Computed values

## Y$_{4}$GeAs$_{3}$ in Pm-3m
r²SCAN results
plasma energy: 3.35 eV
v$_{F}$,rms: 6.34 ×10⁵ m/s
resistivity–mean free path product (ρλ): 28.2 ×10⁻¹⁶ Ω m²

## La2PdAg2 in Amm2
r²SCAN results
plasma energy: 3.44 eV
v$_{F}$,rms: 4.47 ×10⁵ m/s
resistivity–mean free path product (ρλ): 19.6 ×10⁻¹⁶ Ω m²
smallest principal plasma frequency: 2.91 eV
maximum plasma frequency: 3.83 eV
ρλ product along the best axis: 15.9 ×10⁻¹⁶ Ω m²

## W$_{2}$Ru$_{5}$AlB$_{2}$ in P4/mbm
r²SCAN results
plasma energy: 3.30 eV
v$_{F}$,rms: 4.88 ×10⁵ m/s
resistivity–mean free path product (ρλ): 24.0 ×10⁻¹⁶ Ω m²
smallest principal plasma frequency: 1.53 eV
maximum plasma frequency: 5.29 eV
ρλ product along the best axis: 10.1 ×10⁻¹⁶ Ω m²

## Ca4ScSn3 in I4/mcm
r²SCAN results
plasma energy: 2.22 eV
v$_{F}$,rms: 5.48 ×10⁵ m/s
resistivity–mean free path product (ρλ): 79.8 ×10⁻¹⁶ Ω m²
smallest principal plasma frequency: 0.51 eV
maximum plasma frequency: 3.78 eV
ρλ product along the best axis: 30.8 ×10⁻¹⁶ Ω m²

## DyMo$_{6}$Se$_{8}$ in R-3
r²SCAN results
plasma energy: 1.24 eV
v$_{F}$,rms: 1.52 ×10⁵ m/s
resistivity–mean free path product (ρλ): 51.6 ×10⁻¹⁶ Ω m²
smallest principal plasma frequency: 0.86 eV
maximum plasma frequency: 1.77 eV
ρλ product along the best axis: 25.7 ×10⁻¹⁶ Ω m²

## Sr$_{2}$AgSn$_{3}$ in Pmm2
r²SCAN results
plasma energy: 2.86 eV
v$_{F}$,rms: 5.41 ×10⁵ m/s
resistivity–mean free path product (ρλ): 34.6 ×10⁻¹⁶ Ω m²
smallest principal plasma frequency: 2.13 eV
maximum plasma frequency: 3.27 eV
ρλ product along the best axis: 28.0 ×10⁻¹⁶ Ω m²

## Co$_{4}$Ni$_{15}$Ge in P4/mmm
r²SCAN results
plasma energy: 4.80 eV
v$_{F}$,rms: 3.10 ×10⁵ m/s
resistivity–mean free path product (ρλ): 9.57 ×10⁻¹⁶ Ω m²
smallest principal plasma frequency: 4.02 eV
maximum plasma frequency: 5.15 eV
ρλ product along the best axis: 8.02 ×10⁻¹⁶ Ω m²

## Ni$_{3}$Sn$_{2}$As$_{2}$ in R-3m
r²SCAN results
plasma energy: 3.97 eV
v$_{F}$,rms: 3.93 ×10⁵ m/s
resistivity–mean free path product (ρλ): 13.5 ×10⁻¹⁶ Ω m²
smallest principal plasma frequency: 3.90 eV
maximum plasma frequency: 4.09 eV
ρλ product along the best axis: 13.5 ×10⁻¹⁶ Ω m²

## 1T-molybdenum disulfide
r2SCAN+rVV10 results
plasma energy: 3.31 eV
v$_{F}$,rms: 4.46 ×10⁵ m/s
resistivity–mean free path product (ρλ): 21.0 ×10⁻¹⁶ Ω m²
smallest principal plasma frequency: 1.96 eV
maximum plasma frequency: 3.81 eV
ρλ product along the best axis: 16.0 ×10⁻¹⁶ Ω m²

## Ir$_{2}$MoGa in P4/mmm
r²SCAN results
plasma energy: 5.97 eV
v$_{F}$,rms: 7.52 ×10⁵ m/s
resistivity–mean free path product (ρλ): 11.7 ×10⁻¹⁶ Ω m²
smallest principal plasma frequency: 5.88 eV
maximum plasma frequency: 6.14 eV
ρλ product along the best axis: 11.6 ×10⁻¹⁶ Ω m²

## Y$_{3}$Ga$_{5}$Al$_{6}$ in Pmmn
r²SCAN results
plasma energy: 3.14 eV
v$_{F}$,rms: 5.62 ×10⁵ m/s
resistivity–mean free path product (ρλ): 31.1 ×10⁻¹⁶ Ω m²
smallest principal plasma frequency: 2.89 eV
maximum plasma frequency: 3.58 eV
ρλ product along the best axis: 26.0 ×10⁻¹⁶ Ω m²

## Sc3Rh2PdGa3 in P-62m
r²SCAN results
plasma energy: 3.70 eV
v$_{F}$,rms: 4.05 ×10⁵ m/s
resistivity–mean free path product (ρλ): 15.8 ×10⁻¹⁶ Ω m²
smallest principal plasma frequency: 3.60 eV
maximum plasma frequency: 3.89 eV
ρλ product along the best axis: 15.7 ×10⁻¹⁶ Ω m²

## HfVCAs in P-3m1
r²SCAN results
plasma energy: 3.26 eV
v$_{F}$,rms: 4.87 ×10⁵ m/s
resistivity–mean free path product (ρλ): 23.5 ×10⁻¹⁶ Ω m²
smallest principal plasma frequency: 3.25 eV
maximum plasma frequency: 3.26 eV
ρλ product along the best axis: 23.2 ×10⁻¹⁶ Ω m²

## HfZrTiNiPd3As4 in Pm
r²SCAN results
plasma energy: 0.78 eV
v$_{F}$,rms: 2.12 ×10⁵ m/s
resistivity–mean free path product (ρλ): 185 ×10⁻¹⁶ Ω m²
smallest principal plasma frequency: 0.55 eV
maximum plasma frequency: 0.98 eV
ρλ product along the best axis: 117 ×10⁻¹⁶ Ω m²

## HfAg4Zn5 in P4/mmm
r²SCAN results
plasma energy: 6.37 eV
v$_{F}$,rms: 8.59 ×10⁵ m/s
resistivity–mean free path product (ρλ): 11.1 ×10⁻¹⁶ Ω m²
smallest principal plasma frequency: 5.41 eV
maximum plasma frequency: 6.81 eV
ρλ product along the best axis: 9.57 ×10⁻¹⁶ Ω m²

## Cu$_{2}$Au$_{8}$In in C2/m
r²SCAN results
plasma energy: 7.35 eV
v$_{F}$,rms: 11.3 ×10⁵ m/s
resistivity–mean free path product (ρλ): 10.7 ×10⁻¹⁶ Ω m²
smallest principal plasma frequency: 7.18 eV
maximum plasma frequency: 7.49 eV
ρλ product along the best axis: 10.2 ×10⁻¹⁶ Ω m²

## WCrAl in P3m1
r²SCAN results
plasma energy: 1.28 eV
v$_{F}$,rms: 3.26 ×10⁵ m/s
resistivity–mean free path product (ρλ): 102 ×10⁻¹⁶ Ω m²
smallest principal plasma frequency: 1.01 eV
maximum plasma frequency: 1.40 eV
ρλ product along the best axis: 89.5 ×10⁻¹⁶ Ω m²

## NiPd$_{12}$Au$_{6}$ in R-3
r²SCAN results
plasma energy: 3.90 eV
v$_{F}$,rms: 3.59 ×10⁵ m/s
resistivity–mean free path product (ρλ): 16.7 ×10⁻¹⁶ Ω m²
smallest principal plasma frequency: 3.39 eV
maximum plasma frequency: 4.75 eV
ρλ product along the best axis: 11.9 ×10⁻¹⁶ Ω m²

## WCoNi$_{2}$ in Cmcm
r²SCAN results
plasma energy: 2.54 eV
v$_{F}$,rms: 2.68 ×10⁵ m/s
resistivity–mean free path product (ρλ): 23.1 ×10⁻¹⁶ Ω m²
smallest principal plasma frequency: 2.04 eV
maximum plasma frequency: 3.14 eV
ρλ product along the best axis: 16.1 ×10⁻¹⁶ Ω m²

## LaRhPtIn in P-6m2
r²SCAN results
plasma energy: 3.91 eV
v$_{F}$,rms: 5.01 ×10⁵ m/s
resistivity–mean free path product (ρλ): 16.7 ×10⁻¹⁶ Ω m²
smallest principal plasma frequency: 3.23 eV
maximum plasma frequency: 4.21 eV
ρλ product along the best axis: 14.8 ×10⁻¹⁶ Ω m²

## Y$_{2}$PtAu in Pmc2$_{1}$
r²SCAN results
plasma energy: 3.43 eV
v$_{F}$,rms: 4.34 ×10⁵ m/s
resistivity–mean free path product (ρλ): 19.1 ×10⁻¹⁶ Ω m²
smallest principal plasma frequency: 3.06 eV
maximum plasma frequency: 3.97 eV
ρλ product along the best axis: 14.0 ×10⁻¹⁶ Ω m²

## Hf2Cu5Zn5 in Pmmm
r²SCAN results
plasma energy: 4.16 eV
v$_{F}$,rms: 5.52 ×10⁵ m/s
resistivity–mean free path product (ρλ): 16.7 ×10⁻¹⁶ Ω m²
smallest principal plasma frequency: 3.32 eV
maximum plasma frequency: 5.20 eV
ρλ product along the best axis: 10.9 ×10⁻¹⁶ Ω m²

## Ba$_{3}$Zn$_{2}$ in P4/mmm
r²SCAN results
plasma energy: 3.16 eV
v$_{F}$,rms: 4.28 ×10⁵ m/s
resistivity–mean free path product (ρλ): 22.5 ×10⁻¹⁶ Ω m²
smallest principal plasma frequency: 1.89 eV
maximum plasma frequency: 3.63 eV
ρλ product along the best axis: 17.1 ×10⁻¹⁶ Ω m²

## W$_{2}$FePt in I4/mmm
r²SCAN results
plasma energy: 4.88 eV
v$_{F}$,rms: 5.64 ×10⁵ m/s
resistivity–mean free path product (ρλ): 13.0 ×10⁻¹⁶ Ω m²
smallest principal plasma frequency: 3.21 eV
maximum plasma frequency: 5.53 eV
ρλ product along the best axis: 10.7 ×10⁻¹⁶ Ω m²